{"formula": "ZnMn2CrN", "sg": "P4/mmm", "xc": "r²SCAN", "mean interband ε2 from 800 to 2500 nm": 30}
{"formula": "BN", "sg": "Fmm2", "xc": "r2SCAN and r2SCAN+rVV10", "remark": "signs depend on the cell's orientation", "Pockels coefficient (r33) [pm/V]": -4.20, "Pockels coefficient (r13) [pm/V]": 4.13, "Pockels coefficient (r51) [pm/V]": 4.11, "Pockels coefficient (r23) [pm/V]": 1.27, "Pockels coefficient (r42) [pm/V]": 0.74}
{"formula": "Bi6AuPd3Sb2", "sg": "R-3", "xc": "r²SCAN", "volume [Å³ per atom]": 25.8}
{"formula": "InCu4Dy", "sg": "F-43m", "xc": "r²SCAN", "interband ε2 (3 eV)": 13, "interband ε2 (5 eV)": 7.7}
{"formula": "orthorhombic NiB (110)/monoclinic Ca3WO6 (10-1) junction", "xc": "r2SCAN+rVV10", "shortest distance across [Å]": 1.41, "interface dipole [eV]": 0.604}
{"formula": "C8H5F", "sg": "P21/c", "xc": "r2SCAN+rVV10", "mean Bader charge (C) [e]": 0.02, "mean Bader charge (F) [e]": -0.70}
{"formula": "In2Li2GeS6", "sg": "Cc", "xc": "PBEsol", "formation energy [eV per atom]": -0.78}
{"formula": "Mn5MgCl12", "sg": "C2/m", "xc": "r2SCAN+U+rVV10", "hole mass (along a) [m_e]": 2.0, "hole mass (along b) [m_e]": 2.0}
{"formula": "RuV5Ge2", "sg": "P-4m2", "case": "-2.4% uniaxial strain along [100]", "xc": "r²SCAN", "lattice constant c [Å]": 4.781, "density [g/cm³]": 7.994, "mean distance to the nearest neighbour [Å]": 2.397, "shortest distance from Ge to its first shell of neighbours [Å]": 2.576, "longest distance from Ge to its first shell of neighbours [Å]": 2.704, "mean transverse strain [%]": 0.594}
{"formula": "C8H8Br2CoN4", "sg": "I4122", "xc": "r2SCAN+rVV10", "shear modulus [GPa]": 10.6, "Young's modulus [GPa]": 27.5, "Poisson ratio": 0.29, "density [g/cm³]": 2.30, "hydrostatic bulk modulus [GPa]": 19.4, "universal anisotropy index": 0.73}
{"formula": "YAuOTe", "sg": "Cmme", "xc": "r²SCAN", "electrons per atom (filled shells, Y 4d)": 1.4, "band centre from the valence band top (filled shells, Y 4d) [eV]": -4.55, "electrons per atom (filled shells, Au 5d)": 9.7, "band centre from the valence band top (filled shells, Au 5d) [eV]": -4.31, "electrons per atom (filled shells, O 2p)": 4.9, "band centre from the valence band top (filled shells, O 2p) [eV]": -4.56}
{"formula": "RuPr3O7", "sg": "Amm2", "xc": "r2SCAN shifted to the HSE06 gap", "remark": "4f levels left out", "calculated onset above band gap [eV]": 0.18, "onset of direct absorption at 10 per μm [eV]": 3.07, "direct absorption at 589 nm [per μm]": 0.00, "efficiency of an ideal solar cell 0.5 μm thick by direct absorption [%]": 8.6}